Computed values

Formula; Theory; Remark; Result
Ru3Zn on amorphous Al2O3; r2SCAN; a learned potential made the glass; "work function of the metal surface exposed by separating the interface 4.305 eV; work of adhesion Wad for rigid separation 1.251 J/m²"
OsY gate on hafnium oxide; r2SCAN; a learned potential made the glass; "work function of the metal surface exposed by separating the interface 2.928 eV; work of adhesion Wad for rigid separation 3.199 J/m²"
crystalline IrNb gate on hafnium oxide, with 2 O/nm² at the interface; r2SCAN; a learned potential made the glass; "work function of the metal surface exposed by separating the interface 4.852 eV; work of adhesion Wad for rigid separation 4.075 J/m²"
largely disordered AuTi gate on zirconia, with 2 O/nm² at the interface; r2SCAN; a learned potential made the glass; "work function of the metal surface exposed by separating the interface 4.138 eV; work of adhesion Wad for rigid separation 4.318 J/m²"
crystalline NbW gate on alumina, with 7 O/nm² at the interface; r2SCAN; a learned potential made the glass; "work function of the metal surface exposed by separating the interface 4.932 eV; work of adhesion Wad for rigid separation 1.321 J/m²"
largely disordered LaW gate on hafnium silicate, with 4.5 O/nm² at the interface; r2SCAN; a learned potential made the glass; work function of the metal surface exposed by separating the interface 2.614 eV
crystalline MoN on amorphous HfO2 with 2 O/nm² between them; r2SCAN; a learned potential made the glass; "work function of the metal surface exposed by separating the interface 4.918 eV; work of adhesion Wad for rigid separation 3.378 J/m²"
crystalline W3Mo on amorphous ZrO2 with 2 O/nm² between them; r2SCAN; a learned potential made the glass; "work function of the metal surface exposed by separating the interface 4.982 eV; work of adhesion Wad for rigid separation 3.304 J/m²"